Calculated properties

AlH2Cl3 (Cmcm, orthorhombic)
functional: r2SCAN+rVV10
avg. Bader charge (Al): 2.47 e
avg. Bader charge (H): 0.00 e
avg. Bader charge (Cl): -0.82 e

Zr3Cu4P2 (P-62m)
functional: r²SCAN
avg. Bader charge (Zr): 1.51 e
avg. Bader charge (Cu): -0.37 e
avg. Bader charge (P): -1.54 e

Sr2LaMn2O7 (I4mm)
functional: r2SCAN+U
avg. Bader charge (Sr): 1.61 e
avg. Bader charge (La): 2.11 e
avg. Bader charge (Mn): 1.89 e
avg. Bader charge (O): -1.30 e

Rb2AlHF4 (P4/mmm)
functional: r²SCAN
avg. Bader charge (Rb): 0.91 e
avg. Bader charge (Al): 2.57 e
avg. Bader charge (H): -0.79 e
avg. Bader charge (F): -0.90 e

Rh3Li3GeO8 (R-3m, rhombohedral)
functional: r²SCAN
avg. Bader charge (Li): 0.91 e
avg. Bader charge (Rh): 1.32 e
avg. Bader charge (Ge): 2.43 e
avg. Bader charge (O): -1.14 e

LiCsSi2O5 (P2_1, monoclinic)
functional: r²SCAN
avg. Bader charge (Cs): 0.87 e
avg. Bader charge (Li): 0.90 e
avg. Bader charge (Si): 3.33 e
avg. Bader charge (O): -1.69 e

C12H15BrN2O2 (P21/m)
functional: r2SCAN+rVV10
avg. Bader charge (C): 0.11 e
avg. Bader charge (H): 0.00 e
avg. Bader charge (O): -0.41 e
avg. Bader charge (N): -0.28 e
avg. Bader charge (Br): 0.04 e

NaYTe4O10 (P42/nbc)
functional: r²SCAN
avg. Bader charge (Na): 0.88 e
avg. Bader charge (Y): 2.29 e
avg. Bader charge (Te): 2.38 e
avg. Bader charge (O): -1.27 e

Zr4AsN3 (P6_3/mmc, hexagonal)
functional: r²SCAN
avg. Bader charge (Zr): 1.84 e
avg. Bader charge (As): -1.45 e
avg. Bader charge (N): -1.97 e

Ba2ScMoO6 (I4/mmm)
functional: r2SCAN+U
avg. Bader charge (Ba): 1.58 e
avg. Bader charge (Sc): 2.09 e
avg. Bader charge (Mo): 2.64 e
avg. Bader charge (O): -1.32 e

gehlenite (Al2Ca2SiO7)
functional: r²SCAN
avg. Bader charge (Ca): 1.64 e
avg. Bader charge (Al): 2.55 e
avg. Bader charge (Si): 3.32 e
avg. Bader charge (O): -1.67 e

TiO7I2 (Cmc2_1, orthorhombic)
functional: r2SCAN+rVV10
avg. Bader charge (Ti): 2.36 e
avg. Bader charge (I): 2.76 e
avg. Bader charge (O): -1.13 e